crystal & space group & case & functional & remark & result \\
\hline
Cd3PbSSe3 & Pmm2, no. 25 & - & DFT-r2SCAN & - & energy of formation -0.67 eV per atom \\
PtPd2ZnO6 & Cmmm, no. 65 & - & DFT-r2SCAN & - & interband ε2 (0.5 eV) 6.4; interband ε2 (0.75 eV) 11; interband ε2 (1 eV) 3.8; interband ε2 (1.25 eV) 12; interband ε2 (1.5 eV) 15; interband ε2 (2 eV) 17 \\
trirutile-type Al2TeO6 & - & - & DFT-HSE06 & - & electronic permittivity 3.46; refractive index 1.86; birefringence 0.072; reflectance below the gap 0.090; electronic polarisability 9.31 Å³ per formula unit \\
Pd2Mg3Y & Immm, no. 71 & - & DFT-r2SCAN & - & interband ε2 (0.5 eV) 135; interband ε2 (0.75 eV) 74; interband ε2 (1 eV) 34; interband ε2 (1.25 eV) 24; interband ε2 (1.5 eV) 15; interband ε2 (2 eV) 13 \\
Fm-3m ZrO2(111) on P63/mmc BN(0001) & - & - & r2SCAN+rVV10 & - & work of separation 0.452 J/m²; shortest distance across 1.51 Å; interface dipole -0.422 eV \\
Zr3SSe3Te2 & P3m1 & P substituting for Te (site 1 of 2), 1 in 8 & r2SCAN+D3(BJ) & - & lattice constant a 3.806 Å; lattice constant c 19.00 Å; mean distance from the doped site to its 3 nearest neighbours 2.551 Å; change in volume per atom -1.191 % \\
AgKO & I4/mmm, no. 139 & strontium-for-silver substitution (SrAg) & DD-RSH-CAM & further charges may be stable & transition level above valence band (+1/0) 3.51 eV; transition level below conduction band (+1/0) 0.74 eV \\
VTa2F12 & P-1, no. 2 & - & r2SCAN+U+rVV10 & - & mean on site force constant (Ta) 746 N/m; mean on site force constant (V) 255 N/m; mean on site force constant (F) 169 N/m \\
InGe2Sb & I-42d, no. 122 & - & r2SCAN+rVV10 & - & rise of the highest Raman-active line for 1% of linear compression 8.06 cm⁻¹ \\
Ni2ZrMg & - & thin (110)-oriented layer, ≈9 Å thick, Mg → In substitution at the outermost Mg sites & vdW-DF-cx & - & density of states within about 0.2 eV of the Fermi level 0.682 states/eV per atom \\
La2SrP & R3m, no. 160 & - & r2SCAN+rVV10 & - & permittivity at 633 nm (ε1) -1.3; permittivity at 633 nm (ε2) 8.1 \\
Ga4ZnIr3Y2 & P-4m2, no. 115 & - & DFT-r2SCAN & - & states at the Fermi level 0.48 per eV per atom \\
CrScSr3O6 & R-3c, no. 167 & 600 K & r2SCAN+U & - & median free path (heat carriers) 8.2 nm; median speed (heat carriers) 3.4 km/s; median lifetime (heat carriers) 2.8 ps \\
GaCoTaLi & F-43m, no. 216 & - & DFT-HSE06 & - & calculated least direct gap 2.01 eV; calculated band gap with spin-orbit coupling 1.43 eV; calculated least direct gap with spin-orbit coupling 1.86 eV \\
Sn3Au3Sb & P2_1/m, no. 11 & 119Sn Mössbauer resonance & DFT-r2SCAN & - & mean isomer shift against CaSnO3 or SnO2 2.46 mm/s \\
Ba3BiO & Pm-3m & (110) surface, ending in half a plane of Ba over BaBiO & r2SCAN+rVV10 & - & surface energy 0.51 J/m² \\